DFT results

At the PET-OMat-S (machine-learned potential) level, NiPtAuZn (P4/mmm) (1 + 1 superlattice) shows a ΔH_f of -0.2 eV atom⁻¹.
According to DFT-r2SCAN, Al2 Fe3 Ni3 (Pmmm, no. 47) has a volume magnetization μ_0M of 1.19 T and a spin polarisation P(E_F) of -51 %.
According to DFT-r2SCAN, Ga1 Sc1 Ta1 (P4/nmm, no. 129) has an interband part of Im ε(ω) at a photon energy of 3 eV of 12 and an interband part of Im ε(ω) at a photon energy of 5 eV of 7.7.
At the HSE06+SOC level, InAs0.4375P0.5625/InAs on GaSb(001) shows a barrier height for electrons going from InAs0.4375P0.5625 to InAs of -0.260 eV, a barrier height for holes going from InAs0.4375P0.5625 to InAs of -0.122 eV, a calculated band gap of InAs0.4375P0.5625 of 0.645 eV and a calculated band gap of InAs of 0.263 eV.
At the r²SCAN+rVV10 level, 2H-VTe2 (P63/mmc) shows a closest V–Te contact distance of 2.71 Å.
At the DFT-r2SCAN level, SrIrZn3 (P4/nmm) shows a calculated band-gap energy (incl. SOC) of 0.00 eV.
At the DFT-r2SCAN level, Hf2Ni6Pt (C2/m) shows a volume-normalized absorption cross section of a small nanosphere in water (400–700 nm) of 13 μm²/μm³ and a volume-normalized absorption cross section of a small nanosphere in water (700–1350 nm) of 4.3 μm²/μm³.
According to DFT-r2SCAN, Cl2 Hg3 O2 (P21/c, no. 14) has a principal EFG component V_zz at the O site of -5.53 ×10²¹ V/m², a η of the EFG at O of 0.70, an abs(C_Q) for O of 3.42 MHz, a highest O NQR frequency of 0.951 MHz, a principal EFG component V_zz at the Cl site of 5.45 ×10²¹ V/m² and a η of the EFG at Cl of 0.99.